First-principles data

We ran DFT (r2SCAN) on Ti<sub>4</sub>Co<sub>5</sub>Al (P4/mmm) and found that its magnetization is 0.35 T and its spin polarisation P(E<sub>F</sub>) is 73 %.
We ran r2SCAN with spin–orbit coupling on C11H10Cl2N2O9 (P21212) and found that its spin splitting of the valence band is 1 meV and its conduction-electron spin splitting is 0.00 meV.
When Y<sub>2</sub>Co<sub>2</sub>Ag (Cmmm) is calculated with DFT (r2SCAN), the orbital-resolved DOS at E<sub>F</sub> for Y 4d (eV⁻¹ per Y atom) is 0.45, the orbital-resolved DOS at E<sub>F</sub> for Co 3d (eV⁻¹ per Co atom) is 0.21 and the orbital-resolved DOS at E<sub>F</sub> for Ag 4d (eV⁻¹ per Ag atom) is 0.028.
We ran r2SCAN+U on NiInGaF<sub>6</sub> (11-20) (P312) (F termination above F and F) and found that its perpendicular relaxation of the outermost fluorine atoms away from the slab's central plane is -0.10 angstrom.
We ran DFT (r2SCAN) on Pa2AmO6 (P-3m1) and found that its ħω_p is 1.13 eV, its rms band velocity at the Fermi level is 1.16 ×10⁵ m/s, its ρλ is 48.0 ×10⁻¹⁶ Ω m², its minimum plasma energy ħω_p is 0.97 eV, its maximum plasma energy ħω_p is 1.20 eV and its resistivity × MFP along the best axis is 43.0 ×10⁻¹⁶ Ω m².
When Mg<sub>3</sub>Zn<sub>4</sub> (P6<sub>3</sub>/m) is calculated with DFT (r2SCAN), the K<sub>0</sub> is 58 GPa.
When Mg3RhBi (Pmma) is calculated with DFT (r2SCAN), the average QTAIM charge of Mg is 1.47 e, the average QTAIM charge of Rh is -3.00 e and the average QTAIM charge of Bi is -1.40 e.
We ran MACE-MPA-0+D3(BJ) (machine-learned potential) on ordered In<sub>0.5</sub>Ga<sub>0.5</sub>S (C2/m) and found that its K<sub>0</sub> is 34 GPa.
When C<sub>12</sub>H<sub>16</sub>N<sub>2</sub>NiO<sub>8</sub> (P-1) is calculated with r2SCAN+rVV10, the valence-band effective DOS at 300 K is 4.5e+20 cm⁻³, the splitting between the top valence band and the next same-spin band is 0.57 eV and the absolute energy difference between the majority- and minority-spin VBMs is 0.42 eV.
When Cu<sub>2</sub>SiS<sub>2</sub>Te (Imm2) (at a pressure of 4 GPa) is calculated with DFT (PBEsol), the lowest ω<sub>opt</sub>(Γ) (< 0 if imaginary) is 64.41 cm⁻¹.
We ran r2SCAN+U on SnNbMoO<sub>6</sub> (P4<sub>2</sub>nm) and found that its stiffness coefficient c<sub>11</sub> is 259 GPa, its stiffness coefficient c<sub>12</sub> is 194 GPa, its stiffness coefficient c<sub>13</sub> is 155 GPa, its stiffness coefficient c<sub>33</sub> is 427 GPa, its stiffness coefficient c<sub>44</sub> is 82.8 GPa and its stiffness coefficient c<sub>66</sub> is 207 GPa.
When Ba2LaTaO6 (R-3) is calculated with MACE-MPA-0 (machine-learned potential), the lowest ω<sub>opt</sub>(Γ) (< 0 if imaginary) is 26.86 cm⁻¹.